| Formula | Space group | Case | Method | Remark | Result | lab value |
|---|---|---|---|---|---|---|
| Al4BSb5 | No. 119 | - | PET-OMAD-S (machine-learned potential) | - | polycrystalline shear modulus in the Voigt-Reuss-Hill approximation 30.88 GPa; isotropic Young's modulus in the Voigt–Reuss–Hill (VRH) scheme 78.27 GPa; stiffness matrix element C11 98.55 GPa; stiffness matrix element C12 22.28 GPa; stiffness matrix element C13 42.91 GPa; stiffness matrix element C33 92.37 GPa | - |
| LaZrSb | No. 129 | - | r2SCAN+rVV10 | - | EFG tensor eigenvalue Vzz for La -3.74 ×10²¹ V/m²; ηQ(La) 0.00; magnitude of e²qQ/h at the La site 18.6 MHz; highest-frequency La NQR line 3.99 MHz; EFG tensor eigenvalue Vzz for Zr 2.14 ×10²¹ V/m²; ηQ(Zr) 0.00 | - |
| Pu2BrCl3 | No. 12 | - | r2SCAN+rVV10 | - | Pu-projected spin moment magnitude from a calculation with spin-orbit coupling 5.10 μB; net spin moment μS from a spin-orbit calculation 11.73 μB per formula unit | - |
| VPt2Ag | No. 123 | - | r²SCAN | - | Curie-Weiss temperature θCW -368 K | - |
| BiCu3S4 | Pmn21 | at 300 K | r²SCAN | metallic, and in good metals electrons carry most of the heat; the lattice part leaves out scattering by electrons, so may be too high | κph 1.1 W/mK; monoisotopic lattice thermal conductivity 1.1 W/mK; lattice thermal conductivity at a grain size of 100 nm 0.95 W/mK; lattice thermal diffusivity αL 0.60 mm²/s; CV per unit volume 1.91 MJ/(m³ K); anharmonic linewidth/frequency (heat-capacity-weighted, %) 4.1 | - |
| ordered Mg1.5Zn3.5Al | No. 166 | - | r²SCAN | metallic, and in good metals electrons carry most of the heat | ratio of bulk to shear moduli (K/G) 2.55; longitudinal sound velocity vL 4.79 km s⁻¹; transverse elastic wave velocity vt 2.43 km s⁻¹; mean sound velocity vm 2.72 km s⁻¹; TD 319 K; minimum lattice thermal conductivity 0.83 W/mK | - |
| Sc5Bi4Te | No. 139 | - | r²SCAN | - | calculated electronic band gap 0.0 eV | - |
| Y2Mo3O12 | No. 113 | - | HSE | - | calculated Eg^dir 5.04 eV; calculated band gap including spin-orbit coupling 5.02 eV | Y2Mo3O12 (phase not stated): optical gap 4.1 eV (undoped, sol-gel sample, absorbs water, optical absorption) |